Calculated properties

- YAgSn (space group P6₃mc): r²SCAN C11 146 GPa, C12 69.2 GPa, C13 40.2 GPa, C33 119 GPa, C44 52.7 GPa
- Sc₄Ga₆Al₇ (space group Im3̄m): r²SCAN C11 122 GPa, C12 70.2 GPa, C44 38.9 GPa
- SrCaCu2Ge2 (space group P-3m1): r²SCAN C11 116 GPa, C12 51.5 GPa, C13 46.5 GPa, C33 57.9 GPa, C44 34.1 GPa, C14 2.3 GPa
- orthorhombic VIr: r²SCAN C44 185 GPa, C55 92.9 GPa, C66 125 GPa
- Rh₂TiS₄ (space group C2/m): r²SCAN C11 188 GPa, C12 81.7 GPa, C13 49.9 GPa, C22 195 GPa, C23 61.6 GPa, C33 182 GPa
- K2CeYSe4 (space group P2/m): r2SCAN+rVV10 C46 9.6 GPa
- Sn₄S₅ (space group I4/m): r2SCAN+rVV10 C16 -13.8 GPa
- MnGaIrO₆ (space group C2/c): r2SCAN+U C44 87.8 GPa, C55 92.3 GPa, C66 89.0 GPa, C15 61.7 GPa, C25 16.8 GPa, C35 45.4 GPa
- Rb₂CuV₂O₄(PO₄)₂ (space group P2₁/c): r²SCAN C44 36.9 GPa, C55 14.6 GPa, C66 25.6 GPa, C15 6.4 GPa, C25 4.8 GPa, C35 5.9 GPa
- LuRu3O9 (space group P21/m): r²SCAN C11 274 GPa, C12 63.9 GPa, C13 142 GPa, C22 396 GPa, C23 46.9 GPa, C33 291 GPa
- Ni(H₂PO₄)₂·2H₂O (space group P2₁/c): r2SCAN+U+rVV10 C11 84.2 GPa, C12 45.2 GPa, C13 30.7 GPa, C22 111 GPa, C23 51.0 GPa, C33 101 GPa
- Na3MoO3N (space group Pmn21): r²SCAN C11 76.4 GPa, C12 43.7 GPa, C13 36.6 GPa, C22 75.3 GPa, C23 33.5 GPa, C33 47.6 GPa
- Ba5Ag (space group C2/m): r²SCAN C44 5.4 GPa, C55 7.0 GPa, C66 5.2 GPa, C15 0.6 GPa, C25 -2.3 GPa, C35 -0.2 GPa
- Al₂GeO₄ (space group Ama2): r²SCAN C11 136 GPa, C12 35.5 GPa, C13 43.5 GPa, C22 87.8 GPa, C23 15.8 GPa, C33 163 GPa
- Pd5AgAl6 (space group P2/m): r²SCAN C46 0.3 GPa
- Sr₃LaTi₂O₈ (space group P1): r2SCAN+U C44 60.6 GPa, C55 33.7 GPa, C66 84.0 GPa, C14 1.8 GPa, C15 -10.4 GPa, C16 5.2 GPa
- CaNi₃Zn₂ (space group P6/mmm): r²SCAN C11 175 GPa, C12 63.1 GPa, C13 85.5 GPa, C33 228 GPa, C44 63.1 GPa
- SrRhF₆ (space group R3̄): r²SCAN C15 -1.4 GPa
- (H₃O)Cl·H₂O (space group P2₁/c): r2SCAN+rVV10 C46 -2.6 GPa
- Sc₄RuPt₂ (space group R3̄m): r²SCAN C11 193 GPa, C12 85.8 GPa, C13 93.6 GPa, C33 170 GPa, C44 62.9 GPa, C14 17.3 GPa
- perovskite MnVO3 (space group Pnma): r2SCAN+U C11 370 GPa, C12 125 GPa, C13 162 GPa, C22 337 GPa, C23 99.3 GPa, C33 312 GPa
- BaCaCuGa (space group R3m): r2SCAN+rVV10 C11 50.4 GPa, C12 16.2 GPa, C13 13.9 GPa, C33 19.9 GPa, C44 5.2 GPa, C14 2.3 GPa
- Rb₂Li₃AlO₄ (space group Ibam): r²SCAN C11 145 GPa, C12 19.5 GPa, C13 19.2 GPa, C22 138 GPa, C23 21.1 GPa, C33 89.5 GPa
- C2H7O8PSr (space group P21/c): r2SCAN+rVV10 C44 31.9 GPa, C55 25.9 GPa, C66 28.1 GPa, C15 -2.9 GPa, C25 -0.7 GPa, C35 3.1 GPa
- Ba₃Mg₂Al₇ (space group R3̄m): r²SCAN C11 87.1 GPa, C12 18.0 GPa, C13 25.7 GPa, C33 95.9 GPa, C44 38.7 GPa, C14 -1.7 GPa
- Fe₄Co₄Ni₅ (space group I4/m): r²SCAN C16 -23.0 GPa
- Ti₂Rh₃ (space group I4/mmm): r²SCAN C11 255 GPa, C12 222 GPa, C13 158 GPa, C33 267 GPa, C44 59.2 GPa, C66 92.6 GPa
- Nb₂V₅Mo₅ (space group C2/m): r²SCAN C11 308 GPa, C12 146 GPa, C13 165 GPa, C22 293 GPa, C23 201 GPa, C33 283 GPa
- Ni₂PdBi₄ (space group C2/m): r²SCAN C11 101 GPa, C12 55.3 GPa, C13 40.4 GPa, C22 124 GPa, C23 51.4 GPa, C33 108 GPa
- rhombohedral BiI₃: r2SCAN+rVV10 C15 2.3 GPa
- Nb₆FeSn (space group Pm3̄): r²SCAN C11 310 GPa, C12 101 GPa, C44 61.1 GPa
- Sr₂Ag₂Au (space group C2/m): r²SCAN C44 21.2 GPa, C55 18.1 GPa, C66 18.5 GPa, C15 6.9 GPa, C25 8.6 GPa, C35 3.5 GPa